First-principles data

With r²SCAN, we obtain for Y8CP3Se3 (R-3m) a small-sphere absorption in water over the 400–700 nm range of 12 μm²/μm³ and a small-sphere absorption in water over the 700–1350 nm range of 18 μm²/μm³. Calculations on O_i in monoclinic calcium bismuth oxide CaBi2O4 (C2/c) with r2SCAN with HSE06 band edges yield a number of unpaired electrons per defect of charge +2 of 0.00, a number of unpaired electrons per defect of charge 0 of 0.00, a number of unpaired electrons per defect of charge -1 of 1 and a number of unpaired electrons per defect of charge -2 of 0.00.